Formula & Symmetry & Theory & Result \\
\hline
Zr$_2$TcAg & No. 123 & PBEsol with the coupling to phonons & Sommerfeld coefficient γ 13.86 mJ/(mol K²) \\
PbTiO$_3$ (lead titanate) & No. 38 & r2SCAN & calculated band gap 2.4 eV \\